Simulation summary

crystal, space group, case, theory, volume [Å^3/atom]
tetragonal Cd5OTe4, I-4m2, 0.5 GPa, GGA-PBEsol, 29
monoclinic Sr4AsSbBr2, P2/m, -, HSE, 35
tetragonal Ni6SiSb, P4/mmm, -, GGA-PBEsol, 11
triclinic Al2In2P2AsSb, P1, -, PET-OMat-S (machine-learned potential), 26